When W2Mo2SeSTe6 [#6] is calculated with rev-vdW-DF2, the unit-cell volume is 288.4 Å³ and the number of formula units Z is 1.

When zinc-blende ZnSe is calculated with PBE+D3(BJ), the cell volume is 186.0 Å³ and the number of formula units Z is 4.

We ran r2SCAN on Ru$_{3}$Si [No. 123] and found that its volume of the conventional unit cell (Z = 1) is 51.96 Å³.

When AgCu$_{5}$ [No. 10] is calculated with PBEsol, the cell volume (6 atoms) is 73.49 Å³.

We ran r2SCAN+U on CuLiF$_{3}$ [No. 9] and found that its cell volume is 206.6 Å³, its number of atoms in the cell is 20 and its volume per atom is 10.33 Å³.

When Na$_{6}$OTe$_{2}$ [No. 164] is calculated with SevenNet-l3i5 (machine-learned potential), the unit cell volume (Z = 1) is 215.0 Å³.

When TaO [I-4m2] is calculated with MACE-MPA-0 (machine-learned potential), the conventional cell volume is 51.03 Å³ and the number of formula units Z is 2.

We ran PBEsol on SnPd$_{2}$Dy [No. 225] and found that its cell volume V is 299.4 Å³, its number of atoms in the cell is 16 and its volume per atom is 18.71 Å³.